Simulation summary

## GaZn$_{2}$CoSr (P4/mmm, No. 123)
r²SCAN results
nearest neighbours (Co–Ga): 2.27 Å
nearest neighbours (Co–Zn): 2.34 Å
nearest neighbours (Sr–Zn): 3.26 Å

## BaAl(BO3)F2 (P63/m)
r²SCAN results
isochoric specific heat at 298 K: 0.528 J/(g K)

## PbSr$_{3}$Se$_{4}$ (P4/mmm, No. 123), +0.5% biaxial strain in the (001) plane
GGA-PBEsol results
lowest optical phonon at the zone centre (negative if imaginary): 33.22 cm⁻¹

## InGdBr$_{6}$ (C2, No. 5)
r²SCAN+U ΔSCF, scaled to measurement results
estimated energy of Ce³⁺'s lowest 4f-5d absorption: 3.10 eV

## Zn$_{3}$Cu$_{6}$As$_{4}$S$_{12}$ (R3, No. 146)
r²SCAN results
shear modulus: 31.6 GPa
Young's modulus: 82.3 GPa
Poisson ratio: 0.30
density: 4.40 g/cm³
hydrostatic bulk modulus: 69.1 GPa
universal anisotropy index: 0.71
lab value: density 4.3 g/cm³ (nowackiite, single crystal, calculated from cell, X-ray)

## HgZnS2 (I-42d)
r²SCANh results
volume: 22.4 Å³ per atom

## Ga$_{3}$Rh$_{2}$Ti$_{3}$ (P-62m, No. 189)
r²SCAN results
elastic constant (C11): 233 GPa
elastic constant (C12): 126 GPa
elastic constant (C13): 103 GPa
elastic constant (C33): 221 GPa
elastic constant (C44): 83.1 GPa

## HfH$_{2}$S$_{2}$ (C2/m, No. 12)
rev-vdW-DF2 results
remark: doubtful
electron effective mass: 0.57 electron masses

## Sn$_{7}$La$_{3}$ (Cmmm, No. 65)
r²SCAN results
electron phonon coupling lambda: 0.97
three lowest branches share of lambda: 55 %
superconducting temperature: 2.1 K
superconducting temperature anisotropic: 2.3 K
superconducting temperature by McMillan's formula: 2.4 K
superconducting temperature by Allen and Dynes formula: 2.6 K

## Ni2RhIr2 (Immm), (013) surface
r²SCAN results
surface energy: 2.45 J/m²

## ZrCu$_{2}$Se$_{2}$S (C2/m, No. 12)
r²SCAN results
energy above hull: 9 meV/atom
cohesive energy: 4.51 eV/atom
density: 5.43 g/cm³

## A15 PtTi$_{3}$, at 4.5 GPa
GGA-PBEsol results
lowest optical phonon at the zone centre (negative if imaginary): 121.7 cm⁻¹

## CoY$_{6}$Te$_{2}$ (Amm2, No. 38)
r²SCAN results
theoretical band gap: 0.00 eV

## Zr$_{3}$ScC$_{2}$ (P-3m1, No. 164)
r²SCAN results
nearest neighbours (Zr–C): 2.28 Å
nearest neighbours (Sc–C): 2.31 Å

## Y6RhP2Se3 (C2/m)
r²SCAN results
nearest neighbours (Y–Rh): 2.76 Å
nearest neighbours (Y–P): 2.78 Å
nearest neighbours (Y–Se): 2.93 Å

## MnCsH$_{3}$(01-12) surface (R-3m, No. 166)
r²SCAN results
surface energy: 0.30 J/m²

## Sn$_{2}$SCl$_{2}$ (P2$_{1}$/m, No. 11)
r²SCAN+rVV10 shifted to the HSE06 gap results
refractive index at long wavelengths: 2.44
electronic permittivity: 5.95
refractive index at 589 nm: 2.65
birefringence at long wavelengths: 0.140
birefringence at 589 nm: 0.164
onset of direct absorption at 1 per μm: 2.55 eV

## YSF (R-3m, No. 166)
r²SCAN results
vibrational free energy (50 K): 42 meV/atom
vibrational free energy (100 K): 39 meV/atom
vibrational free energy (200 K): 25 meV/atom
vibrational free energy (298 K): 1 meV/atom
vibrational free energy (600 K): -113 meV/atom
vibrational free energy (1000 K): -323 meV/atom

## Zn$_{2}$MgP$_{2}$ (P-3m1, No. 164)
r²SCAN results
bulk over shear modulus: 1.83
longitudinal sound speed: 5.75 km/s
transverse sound speed: 3.23 km/s
mean sound speed: 3.60 km/s
Debye temperature: 414 K
minimum lattice thermal conductivity: 1.0 W/(m K)

## Ru$_{2}$LaSrO$_{6}$(111) surface (Pmn2$_{1}$, No. 31)
r²SCAN results
surface energy: 1.48 J/m²

## CuRbCl$_{3}$(001) surface (C2/c, No. 15), Cl termination above Cu, from the bulk band edges
r²SCAN results
surface electron affinity: 6.37 eV

## tetragonal LaVO4 (I41/amd), O 1s core level, reference: IrO2, in space group 136
r²SCAN results
binding energy from the valence band top: 527.70 eV
binding energy shift: -2.30 eV
initial state part of the shift: -3.63 eV
screening part of the shift: 1.33 eV

## CaLaCo4B4 (P4/mmm)
r²SCAN results
bulk modulus: 124 GPa

## C$_{10}$H$_{16}$Br$_{6}$In$_{2}$P$_{2}$ (Pm, No. 6)
r²SCAN+rVV10 results
field gradient Vzz (P): -5.36 ×10²¹ V/m²
field gradient's asymmetry (P): 0.42